DFT results

HgAsP [P1] was studied in r2SCAN, where its stiffness matrix element C45 equals 10.0 GPa, its stiffness matrix element C46 equals -1.3 GPa and its stiffness matrix element C56 equals -1.0 GPa.